Calculated properties

At the r²SCAN level, CsMg4PAs2 (P4/mmm) shows a C13 of 11.14 GPa, a C33 of 45.65 GPa, a C44 of 12.58 GPa, an isotropic Poisson ratio (VRH) of 0.218, a polycrystalline P-wave velocity of 4.321 km/s and an isotropic aggregate VS of 2.596 km/s.
According to r2SCAN+D3(BJ), MoS2 (R-3m) (on the lattice of NbS2) has a C13 of 1.99 GPa, a C33 of 35.46 GPa, a C44 of 9.50 GPa and an isotropic Poisson ratio (VRH) of 0.146.
At the PBEsol level, Ba2CdSe2F2 (P-4m2) shows a C13 of 38.26 GPa, a C33 of 60.92 GPa, a C44 of 31.31 GPa, an isotropic Poisson ratio (VRH) of 0.286, a polycrystalline P-wave velocity of 3.806 km/s and an isotropic aggregate VS of 2.084 km/s.
At the HISS level, Cd2Zn3SSe4 (R3m) shows a C13 of 40.47 GPa, a C33 of 116.5 GPa, a C44 of 21.60 GPa, an isotropic Poisson ratio (VRH) of 0.325, a polycrystalline P-wave velocity of 4.295 km/s and an isotropic aggregate VS of 2.189 km/s.
According to rVV10, Sn4ZrS4Se6 (P3m1) has a C13 of 16.84 GPa, a C33 of 34.41 GPa, a C44 of 8.74 GPa and an isotropic Poisson ratio (VRH) of 0.275.
According to HSE06+D3(BJ), Ti2Sn3S10 (P-3m1) has a C13 of 14.23 GPa, a C33 of 46.74 GPa, a C44 of 14.57 GPa and an isotropic Poisson ratio (VRH) of 0.228.
According to HSE06, IrCu2 (P-3m1) has a C13 of 113.1 GPa, a C33 of 309.3 GPa, a C44 of 62.27 GPa, an isotropic Poisson ratio (VRH) of 0.309, a polycrystalline P-wave velocity of 4.856 km/s and an isotropic aggregate VS of 2.553 km/s.
At the PBEsol level, In2Ga3Al3N8 (R3m) shows a C13 of 88.71 GPa, a C33 of 511.4 GPa, a C44 of 129.8 GPa and an isotropic Poisson ratio (VRH) of 0.236.